At the DFT-r2SCAN level, orthorhombic Ni2PtCu [Cmmm] shows a reflectance (450 nm) of 61 %, a reflectance (550 nm) of 65 %, a reflectance (633 nm) of 68 % and a reflectance (650 nm) of 69 %.
According to DFT-r2SCAN, monoclinic Rh6PtAl [C2/m] has a reflectance (450 nm) of 72 %, a reflectance (550 nm) of 76 %, a reflectance (633 nm) of 78 % and a reflectance (650 nm) of 78 %.
At the DFT-r2SCAN level, rhombohedral Ba2Au6ZnAl [R-3m] shows a reflectance (450 nm) of 59 %, a reflectance (550 nm) of 56 %, a reflectance (633 nm) of 59 % and a reflectance (650 nm) of 60 %.
At the DFT-r2SCAN level, monoclinic La4RuRh [C2/c] shows a reflectance (450 nm) of 48 %, a reflectance (550 nm) of 49 %, a reflectance (633 nm) of 51 % and a reflectance (650 nm) of 53 %.